Crystal  Symmetry  System  Theory  Remark  Result
Nb₅Si₃B  P6₃/mcm, no. 193  neutral Nb-site vacancy, under Nb-rich growth conditions, lattice site 4d (1/3, 2/3, 0)  r2SCAN meta-GGA  -  unrelaxed formation energy 2.65 eV; change of net moment 0.0 μB
ordered GaSb₀.₇₅As₀.₂₅  P4̄3m, no. 215  neutral As-site vacancy, arsenic chemical potential at its upper limit  r2SCAN+rVV10  ends as Ga on As's site beside a vacancy of Ga  unrelaxed formation energy 3.70 eV